According to r2SCAN, harmonic, Al₂CoMn₂B₂ (Cmmm) has a DFT (r2SCAN) vibrational entropy at T = 298 K of 121.8 J/(mol K), a frequency of the top phonon branch at Γ at the r2SCAN level, ignoring LO-TO splitting of 838 cm^-1, a frequency of the leading phonon instability in r²SCAN (negative, 0 if no mode is unstable) of 0 cm^-1, a r2SCAN-calculated lowest optical vibrational frequency at Γ (minus sign for imaginary modes) of 157 cm^-1, a mean vibrational frequency from the r²SCAN functional of 360 cm^-1 and a DFT-r2SCAN zero point energy of 67.0 meV per atom. At the r2SCAN level, NiRh5Zn4 (P4/mmm) shows a ΔE_hull of 19 meV per atom, a crystal binding energy relative to isolated atoms of 4.10 eV per atom, a density of states at the Fermi level of 0.53 per eV per atom, a γ_band of 12.5 mJ/(mol K²) and a density of 10.53 g/cm³. At the r2SCAN level, GaFeTi (P6̄2m) shows a ΔE_hull of 114 meV per atom, a crystal binding energy relative to isolated atoms of 4.32 eV per atom, a density of states at the Fermi level of 0.48 per eV per atom, a γ_band of 3.42 mJ/(mol K²) and a density of 6.81 g/cm³. According to r2SCAN, melt-quenched amorphous Co₈₆Hf₁₄ (remark: a learned potential made the glass) has a S_vib(300 K) of 3.86 k_B per atom and a vibrational zero-point energy of 33.4 meV per atom.